DFT results

Ag4Au4Sn in Imm2 was studied in PBEsol+D3(BJ) (remark: doubtful: it includes the strain energy of another functional's geometry), where its energy of mixing from Au8Sn and Ag8Sn in the I4/mmm structure equals -43.24 meV/atom.